DFT results

Task: estimate the r²SCAN result for monoclinic MoW2Nb6 (C2/m).
Answer: lightness (L*) 81, CIELAB a* 2, CIE b* 0.00 and chroma (C*_ab) 2

Task: estimate the r²SCAN result for tetragonal NiCo2Hf (P4/mmm).
Answer: lightness (L*) 82, CIELAB a* -2, CIE b* 1 and chroma (C*_ab) 3

Q: What does r²SCAN give for orthorhombic Zn2Ir3Hf (Cmmm)?
A: The lightness (L*) is 74, the CIELAB a* is 1, the CIE b* is 0.00 and the chroma (C*_ab) is 1.

Q: What does r²SCAN+rVV10 give for tetragonal gallium bismuthide (GaBi) (P4/nmm)?
A: The lightness (L*) is 80, the CIELAB a* is 1, the CIE b* is -11 and the chroma (C*_ab) is 11.

Q: What does r²SCAN give for orthorhombic Au4Ba3 (Cmcm)?
A: The lightness (L*) is 76, the CIELAB a* is 2, the CIE b* is 9 and the chroma (C*_ab) is 9.

Task: estimate the r²SCAN result for η-Cr3Nb3C.
Answer: lightness (L*) 82, CIELAB a* 0.00, CIE b* 3 and chroma (C*_ab) 3

Q: What does r²SCAN give for Ca2Au3Zn (Cm)?
A: The lightness (L*) is 77, the CIELAB a* is 1, the CIE b* is -9 and the chroma (C*_ab) is 9.

Q: What does r²SCAN give for tetragonal CuPt3Y2Ge4 (P-4m2)?
A: The lightness (L*) is 73, the CIELAB a* is 8, the CIE b* is 5 and the chroma (C*_ab) is 9.

Q: What does r²SCAN give for tetragonal Co2CaN2 (I4/mcm)?
A: The lightness (L*) is 72, the CIELAB a* is 0.00, the CIE b* is -5 and the chroma (C*_ab) is 5.

Task: estimate the r²SCAN result for orthorhombic CuCa2Ba (Cmcm).
Answer: lightness (L*) 84, CIELAB a* -4, CIE b* 9 and chroma (C*_ab) 10

Task: estimate the r²SCAN result for orthorhombic Pt2ScLa (Amm2).
Answer: lightness (L*) 73, CIELAB a* -2, CIE b* 2 and chroma (C*_ab) 3

Task: estimate the r²SCAN result for MgCu8In3 (P3m1).
Answer: lightness (L*) 89, CIELAB a* -1, CIE b* 4 and chroma (C*_ab) 4

Q: What does r²SCAN give for rhombohedral Sn2Au15Sr2 (R-3m)?
A: The lightness (L*) is 81, the CIELAB a* is 4, the CIE b* is 7 and the chroma (C*_ab) is 8.

Q: What does r²SCAN give for tetragonal InPt2MgBa (I-4m2)?
A: The lightness (L*) is 74, the CIELAB a* is 9, the CIE b* is 4 and the chroma (C*_ab) is 10.

Task: estimate the r²SCAN result for Ti6ZnSn (P-6m2).
Answer: lightness (L*) 79, CIELAB a* 1, CIE b* 4 and chroma (C*_ab) 4

Task: estimate the r²SCAN result for tetragonal Zn6AgMn (P4/mmm).
Answer: lightness (L*) 85, CIELAB a* 0.00, CIE b* 2 and chroma (C*_ab) 2

Q: What does r²SCAN give for monoclinic SnGa3In2 (C2/c)?
A: The lightness (L*) is 95, the CIELAB a* is 0.00, the CIE b* is -1 and the chroma (C*_ab) is 1.

Task: estimate the r²SCAN result for trigonal Hf10Ge7 (P-31m).
Answer: lightness (L*) 73, CIELAB a* 2, CIE b* 0.00 and chroma (C*_ab) 2

Q: What does r²SCAN give for tetragonal Rh5Mg2GeB2 (P4/mbm)?
A: The lightness (L*) is 75, the CIE b* is 5 and the chroma (C*_ab) is 5.

Q: What does r²SCAN give for PdAuZnAl (P4mm)?
A: The lightness (L*) is 80, the CIELAB a* is 17, the CIE b* is 9 and the chroma (C*_ab) is 19.

Task: estimate the r²SCAN result for tetragonal Ru2CoYC (P4/mmm).
Answer: lightness (L*) 76, CIELAB a* 0.00, CIE b* 1 and chroma (C*_ab) 1

Q: What does r²SCAN give for tetragonal Hf4MgN5 (I4/m)?
A: The lightness (L*) is 89, the CIELAB a* is -5, the CIE b* is 23 and the chroma (C*_ab) is 24.

Task: estimate the r²SCAN result for hexagonal Ga2Ni3Hf (P6_3/mmc).
Answer: lightness (L*) 75, CIELAB a* 0.00, CIE b* 4 and chroma (C*_ab) 4

Q: What does r²SCAN give for NiRuAs (F-43m)?
A: The lightness (L*) is 77, the CIELAB a* is 1, the CIE b* is 9 and the chroma (C*_ab) is 9.

Q: What does r²SCAN give for orthorhombic ordered Mg0.5Zn1.5Au (Immm)?
A: The lightness (L*) is 89, the CIELAB a* is -2, the CIE b* is 3 and the chroma (C*_ab) is 3.

Q: What does r²SCAN give for Rh4Cu5 (I4/mmm)?
A: The lightness (L*) is 87, the CIELAB a* is -1, the CIE b* is 5 and the chroma (C*_ab) is 5.

Task: estimate the r²SCAN result for monoclinic Ag3GeSe2S2 (C2).
Answer: lightness (L*) 52, CIELAB a* -9, CIE b* 3 and chroma (C*_ab) 9

Q: What does r²SCAN give for orthorhombic Al2Mg3 (Cmmm)?
A: The lightness (L*) is 94, the CIELAB a* is 0.00, the CIE b* is -1 and the chroma (C*_ab) is 1.

Task: estimate the r²SCAN result for HfCd2In (P4/mmm).
Answer: lightness (L*) 79, CIELAB a* 0.00, CIE b* 1 and chroma (C*_ab) 1

Task: estimate the r²SCAN result for orthorhombic ZnCo (Pmma).
Answer: lightness (L*) 81, CIELAB a* 1, CIE b* 5 and chroma (C*_ab) 5

Task: estimate the r²SCAN result for orthorhombic Ir2Y7Te2 (Imm2).
Answer: lightness (L*) 68, CIELAB a* 6, CIE b* 4 and chroma (C*_ab) 7

Task: estimate the r²SCAN result for orthorhombic Zr6PtN4 (Cmcm).
Answer: lightness (L*) 81, CIELAB a* 0.00, CIE b* 8 and chroma (C*_ab) 8